Simulation summary

Compound & Space group & Theory & Work function φ [eV] \\
\hline
CsHf3Sb5(0001) surface & P6/mmm, hexagonal & DFT-r2SCAN & 3.1 \\